First-principles data

Task: estimate the DFT-r2SCAN result for Rh2Zr (Pnma).
Answer: imaginary part of the interband dielectric function at 3 eV 20 and imaginary part of the interband dielectric function at 5 eV 15

Task: estimate the DFT-r2SCAN result for BaRhSn (P213).
Answer: imaginary part of the interband dielectric function at 3 eV 6.5 and imaginary part of the interband dielectric function at 5 eV 4.5

Task: estimate the DFT-r2SCAN result for AuPt2Ti (Pmmn).
Answer: imaginary part of the interband dielectric function at 3 eV 25 and imaginary part of the interband dielectric function at 5 eV 7.3

Q: What does r2SCAN+rVV10 give for Bi7La3 (Cmmm)?
A: The imaginary part of the interband dielectric function at 3 eV is 15 and the imaginary part of the interband dielectric function at 5 eV is 6.6.

Task: estimate the DFT-r2SCAN result for IrP2RuSr (I-4m2).
Answer: imaginary part of the interband dielectric function at 3 eV 11 and imaginary part of the interband dielectric function at 5 eV 6.5

Task: estimate the DFT-r2SCAN result for Au2Cu2Pd (Cmc2_1).
Answer: imaginary part of the interband dielectric function at 0.5 eV 57, imaginary part of the interband dielectric function at 0.75 eV 17, imaginary part of the interband dielectric function at 1 eV 14, imaginary part of the interband dielectric function at 1.25 eV 18, imaginary part of the interband dielectric function at 1.5 eV 19 and imaginary part of the interband dielectric function at 2 eV 15

Q: What does DFT-r2SCAN give for In4PtY (Cmcm)?
A: The imaginary part of the interband dielectric function at 0.5 eV is 65, the imaginary part of the interband dielectric function at 0.75 eV is 47, the imaginary part of the interband dielectric function at 1 eV is 36, the imaginary part of the interband dielectric function at 1.25 eV is 34, the imaginary part of the interband dielectric function at 1.5 eV is 36 and the imaginary part of the interband dielectric function at 2 eV is 28.

Q: What does DFT-r2SCAN give for AuSmSn (P6_3mc)?
A: The imaginary part of the interband dielectric function at 3 eV is 13 and the imaginary part of the interband dielectric function at 5 eV is 8.6.

Q: What does DFT-r2SCAN give for GaNb6Pt (I4/mmm)?
A: The imaginary part of the interband dielectric function at 0.5 eV is 111, the imaginary part of the interband dielectric function at 0.75 eV is 79, the imaginary part of the interband dielectric function at 1 eV is 54, the imaginary part of the interband dielectric function at 1.25 eV is 40, the imaginary part of the interband dielectric function at 1.5 eV is 35 and the imaginary part of the interband dielectric function at 2 eV is 27.

Task: estimate the DFT-r2SCAN result for Hf3MgN (Cmcm).
Answer: imaginary part of the interband dielectric function at 3 eV 12 and imaginary part of the interband dielectric function at 5 eV 6.1

Task: estimate the DFT-r2SCAN result for Ag2In4Sr3 (C2/m).
Answer: imaginary part of the interband dielectric function at 0.5 eV 39, imaginary part of the interband dielectric function at 0.75 eV 24, imaginary part of the interband dielectric function at 1 eV 18, imaginary part of the interband dielectric function at 1.25 eV 19, imaginary part of the interband dielectric function at 1.5 eV 38 and imaginary part of the interband dielectric function at 2 eV 19

Task: estimate the DFT-r2SCAN result for Ag6Mg2Sn (C2/m).
Answer: imaginary part of the interband dielectric function at 3 eV 8.0 and imaginary part of the interband dielectric function at 5 eV 3.0

Q: What does DFT-r2SCAN give for La2ScSi2 (P4/mbm)?
A: The imaginary part of the interband dielectric function at 3 eV is 14 and the imaginary part of the interband dielectric function at 5 eV is 8.9.

Q: What does DFT-r2SCAN give for Sc2MgBi (P4/mmm)?
A: The imaginary part of the interband dielectric function at 3 eV is 14 and the imaginary part of the interband dielectric function at 5 eV is 7.2.

Q: What does DFT-r2SCAN give for Ir2ScSi2 (I4/mmm)?
A: The imaginary part of the interband dielectric function at 0.5 eV is 25, the imaginary part of the interband dielectric function at 0.75 eV is 25, the imaginary part of the interband dielectric function at 1 eV is 27, the imaginary part of the interband dielectric function at 1.25 eV is 22, the imaginary part of the interband dielectric function at 1.5 eV is 17 and the imaginary part of the interband dielectric function at 2 eV is 15.

Q: What does DFT-r2SCAN give for VCrFeAl (F-43m)?
A: The imaginary part of the interband dielectric function at 3 eV is 21 and the imaginary part of the interband dielectric function at 5 eV is 8.0.

Task: estimate the DFT-r2SCAN result for Ag2Mg3Y2 (C2/m).
Answer: imaginary part of the interband dielectric function at 0.5 eV 101, imaginary part of the interband dielectric function at 0.75 eV 58, imaginary part of the interband dielectric function at 1 eV 31, imaginary part of the interband dielectric function at 1.25 eV 19, imaginary part of the interband dielectric function at 1.5 eV 13 and imaginary part of the interband dielectric function at 2 eV 11

Task: estimate the DFT-r2SCAN result for B6MoZr2 (P6/mmm).
Answer: imaginary part of the interband dielectric function at 3 eV 13 and imaginary part of the interband dielectric function at 5 eV 11

Q: What does DFT-r2SCAN give for Hf3ScTi2 (P-62m)?
A: The imaginary part of the interband dielectric function at 0.5 eV is 45, the imaginary part of the interband dielectric function at 0.75 eV is 47, the imaginary part of the interband dielectric function at 1 eV is 42, the imaginary part of the interband dielectric function at 1.25 eV is 34, the imaginary part of the interband dielectric function at 1.5 eV is 26 and the imaginary part of the interband dielectric function at 2 eV is 23.

Q: What does DFT-r2SCAN give for Sc3Pt4Zn (P4/mmm)?
A: The imaginary part of the interband dielectric function at 0.5 eV is 51, the imaginary part of the interband dielectric function at 0.75 eV is 26, the imaginary part of the interband dielectric function at 1 eV is 24, the imaginary part of the interband dielectric function at 1.25 eV is 18, the imaginary part of the interband dielectric function at 1.5 eV is 14 and the imaginary part of the interband dielectric function at 2 eV is 13.

Q: What does DFT-r2SCAN give for La3TiAs5 (P63/mcm)?
A: The imaginary part of the interband dielectric function at 3 eV is 12 and the imaginary part of the interband dielectric function at 5 eV is 13.

Task: estimate the DFT-r2SCAN result for Ga7IrSr2 (P-4m2).
Answer: imaginary part of the interband dielectric function at 0.5 eV 69, imaginary part of the interband dielectric function at 0.75 eV 33, imaginary part of the interband dielectric function at 1 eV 23, imaginary part of the interband dielectric function at 1.25 eV 17, imaginary part of the interband dielectric function at 1.5 eV 14 and imaginary part of the interband dielectric function at 2 eV 30

Q: What does DFT-r2SCAN give for PdPtZn (Cmcm)?
A: The imaginary part of the interband dielectric function at 0.5 eV is 34, the imaginary part of the interband dielectric function at 0.75 eV is 23, the imaginary part of the interband dielectric function at 1 eV is 20, the imaginary part of the interband dielectric function at 1.25 eV is 19, the imaginary part of the interband dielectric function at 1.5 eV is 18 and the imaginary part of the interband dielectric function at 2 eV is 16.

Task: estimate the DFT-r2SCAN result for Al3Ga3Zn (P6_3/m).
Answer: imaginary part of the interband dielectric function at 0.5 eV 384, imaginary part of the interband dielectric function at 0.75 eV 146, imaginary part of the interband dielectric function at 1 eV 58, imaginary part of the interband dielectric function at 1.25 eV 30, imaginary part of the interband dielectric function at 1.5 eV 17 and imaginary part of the interband dielectric function at 2 eV 6.9